| Formula | Space group | Case | measured | Theory | Remark | Result |
|---|---|---|---|---|---|---|
| Cd4HgZnTe6 | R3 | neutral Hg(Te) (next to 3 Cd and 1 Zn), 24-atom supercell, referenced to the pure elements | - | r2SCAN meta-GGA | - | E_form 2.65 eV |
| TiNiGe half-Heusler | - | uniaxial [111] strain of +2.4% | - | DFT (PBEsol) | - | reciprocal of the direction-averaged inverse hole effective mass 0.865 m_0; energy relative to the unstrained structure 6.116 meV per atom; axial stress under uniaxial loading (tensile positive) 5.686 GPa |
| delafossite silver ferrite | R-3m | - | - | r2SCAN+U | - | ΔE to next VB (same spin) 0.05 eV |
| K2LiCu3F12 | C2 | - | - | r2SCAN meta-GGA | - | ΔE to next VB (same spin) 0.01 eV |
| LaZr2F11 | Ibam | - | - | r2SCAN meta-GGA | - | static relative permittivity 8.5 |
| AuScSnTe3 | P21/m | - | - | r2SCAN+rVV10 | - | calculated minimum direct band gap 0.48 eV; calculated E_gap with SO coupling 0.27 eV |
| Y2NBi | P4/nmm | +1% biaxial strain in the (110) plane | - | DFT (PBEsol) | - | lowest zone-center optical phonon frequency (negative if imaginary) 48.21 1/cm |
| Sr2ZrVO6 | P-1 | - | - | r2SCAN+U | - | ΔE to next VB (same spin) 0.00 eV |
| LaHBr2 | P63/mmc | - | - | strained cells' stresses (r2SCAN+rVV10) | - | AMSET input longitudinal modulus 47 GPa |
| (10-10) ScRhAs surface | P-62m | Sc-terminated, with As beneath | - | r2SCAN meta-GGA | - | WF 3.51 eV |
| KFeUSe3 | Cmcm | - | - | r2SCAN+rVV10 | - | K 3p electron count per atom (filled states) 6.0; K 3p-band center vs. E_F (occupied states) -14.62 eV; Fe 3d electron count per atom (filled states) 6.6; Fe 3d-band center vs. E_F (occupied states) -2.86 eV; U 6d electron count per atom (filled states) 2.5; U 5f electron count per atom (filled states) 3.0 |
| ZrSn3S8 | R-3m | - | - | DD-r2SCANH | - | calculated band-gap energy 1.79 eV |
| BaHI3O9 | P21/c | V(O), 4e site (0.23, 0.63, 0.49), in equilibrium with the decomposition products of the host | - | r2SCAN with HSE06 band edges | further charges may be stable | ΔH_f (E_F = E_VBM + E_g/2) 1.56 eV |
| CuSe | Pmmn | no spin | CuSe (P63/mmc): cohesive energy 603 kJ/mol (heats of formation); CuSe (klockmannite, P63/mmc): density 6.128 g/cm³ (298 K, X-ray cell volume) | r2SCAN+rVV10 | - | density 6.15 g/cc; cohesive energy 3.53 eV per atom; N(E_F) 0.694 per eV per atom |
| Ti4Au4N3 | P4/mmm | - | - | r2SCAN meta-GGA | - | K_0 155 GPa |
| Ba2PtH6 | Cmce | n-type conduction | - | HSE06 + SOC | - | peak relaxation-time-normalized power factor at room temperature 16 ×10¹⁰ W/(m K² s); peak relaxation-time-normalized power factor at 600 K 50 ×10¹⁰ W/(m K² s); peak relaxation-time-normalized power factor at 900 K 83 ×10¹⁰ W/(m K² s) |
| Sr3Zn2Sn7 | Cmmm | - | - | r2SCAN meta-GGA | - | Fermi-level DOS including spin-orbit effects 0.32 per eV per atom |
| BaGe2As2 | P42mc | evaluated at temperature T = 600 K | - | r2SCAN+rVV10 | - | percentage ratio of third-order to harmonic forces under classical thermal sampling 27; percent 4-phonon contribution to τ⁻¹ of heat-carrying phonons 13; coherence contribution to lattice thermal conductivity in percent 19 |
| ZnIn2SnO6 | R3 | - | - | r2SCAN meta-GGA | - | slope of E_g versus pressure 25.1 meV/GPa; calculated derivative of the band gap with respect to ln V -4.09 eV; calculated a_V (lowest direct gap) -3.92 eV; modulus of hydrostatic compression 163 GPa |
| PuBr3 (plutonium tribromide) | C2/m | - | - | r2SCAN+rVV10 | - | ⟨q_Bader⟩(Pu) 1.92 e; ⟨q_Bader⟩(Br) -0.64 e |
| AgAlTeSe | I212121 | - | - | r2SCAN meta-GGA | - | enthalpy of formation -0.57 eV per atom |
| MgZr6N | P-1 | - | - | HSE06 hybrid DFT | - | near-Fermi-level density of states (DOS, window half-width ≈ 0.4 eV) 0.635 states/eV per atom |
| (103) La2Te surface | I4/mmm | terminated by half a layer of La, with Te beneath | - | r2SCAN+rVV10 | - | surface relaxation Δz of the outer La atoms (relative to the slab center, outward positive) -0.13 Å |
| TaNb2N3 | P4/mmm | - | - | HSE06 hybrid DFT | - | enthalpy of formation -0.66 eV per atom |